DFT results

Nb2Te3SeI4 in P1 by r²SCAN+rVV10 → unit cell volume 328.8 Å³, number of atoms in the cell 10, volume per atom 32.88 Å³
LaCuS3 in P21 by r2SCAN → unit cell volume 214.4 Å³, number of atoms in the cell 10
Ni3CoTe8 in R-3 by r2SCAN → unit cell volume (hexagonal axes) 803.5 Å³, number of atoms in the cell 36
Hg2AsCl in R3m by PET-OMat-S (machine-learned potential) → volume of the unit cell (hexagonal axes) 386.6 Å³, number of formula units Z 3, volume per atom 32.21 Å³